Simulation summary

C1 N1 Nb1 Zr1 (Pmma) by r2SCAN meta-GGA => volume of the unit cell 93.31 Å³, number of atoms in the cell 8, volume per atom 11.66 Å³
rutile GeO2 (P42/mnm) by GGA-PBE => unit-cell volume (Z = 2) 59.32 Å³